Simulation summary

[r2SCAN+U shifted to the HSE06 gap] monoclinic BiMnO3 (C2/c): calculated energy difference ΔE (absorption onset minus band gap) = 0.06 eV, lowest photon energy with direct absorption coefficient α_dir ≥ 10 μm⁻¹ = 2.28 eV, α_dir(589 nm) = 7.8 per μm, ideal PCE at 0.5 μm absorber thickness (direct transitions only) = 27.4 %
[r2SCAN+rVV10 shifted to the HSE06 gap] K2SnBr6 (P4/mnc): calculated energy difference ΔE (absorption onset minus band gap) = 0.24 eV, lowest photon energy with direct absorption coefficient α_dir ≥ 10 μm⁻¹ = 3.41 eV, α_dir(589 nm) = 0.00 per μm, ideal PCE at 0.5 μm absorber thickness (direct transitions only) = 5.7 %
[r2SCAN shifted to the HSE06 gap + SOC] NaBiTeS (R3m): calculated energy difference ΔE (absorption onset minus band gap) = 0.02 eV, lowest photon energy with direct absorption coefficient α_dir ≥ 10 μm⁻¹ = 1.55 eV, α_dir(589 nm) = 25 per μm, ideal PCE at 0.5 μm absorber thickness (direct transitions only) = 32.4 %
[r2SCAN] Ac2(CN2)S2 (C2/m), 600 K: phonon frequency below which 50% of the heat is carried for a grain size of 100 nm = 55 cm^-1, phonon frequency below which 90% of the heat is carried for a grain size of 100 nm = 113 cm^-1
[r2SCAN+rVV10] BaSrOTe (Cmcm): electron mass parallel to the c-axis = 0.64 mₑ, electron effective mass along b = 0.75 mₑ, electron effective mass along the a axis = 1.4 mₑ
[r2SCAN] cubic Laves phase LaAl2(110) slab (Fd-3m), terminated by a half-occupied layer of Al, with LaAl beneath: displacement of surface aluminum atoms away from the middle of the slab = -0.28 Å
[MVS] IrNi3Cu2 (P-3m1) (remark: doubtful): net spin moment = 0.56 μB/atom
[r2SCAN] amorphous Ta2O5, I on O's site, mean over sites (remark: the same calculation in HSE06 failed its lab check; a learned potential made the glass): (+/0) level relative to the valence band maximum = 3.52 eV, (0/-) level relative to the valence band maximum = 3.51 eV, (+/-) level relative to the valence band maximum = 3.51 eV
[r2SCAN] Heusler-type Mn3Si: maximum on-site magnetic moment = 3.08 μ_B, saturation magnetic polarisation J_s = 0.26 T, absolute value of the spin polarization at E_F = 100 %, energetic preference for ferromagnetism over the lowest-lying alternative ordering = -124 meV per magnetic atom; vs experimental value: ordered moment = 0.19 μB (D0_3, for Mn, 4.2 K, B/D sites)
[r2SCAN] CaMgAu2Ga (I-4m2): Ca-3d N(E_F) per eV per Ca atom = 0.55, Au-5d N(E_F) per eV per Au atom = 0.084, Ga-4s N(E_F) per eV per Ga atom = 0.076, Ga-4p N(E_F) per eV per Ga atom = 0.69
[r2SCAN+rVV10] triclinic HfZrO4 (101) [baddeleyite (-101)]/BeSiN2 (010) interface: work per unit area to separate the interface into two free surfaces = 2.33 J/m2, shortest interfacial contact distance = 1.58 Å, interface dipole barrier = -1.69 eV
[r2SCAN+rVV10] Si0.91Ti0.09Ox glass (remark: a learned potential made the glass): density = 2.34 g/cm^3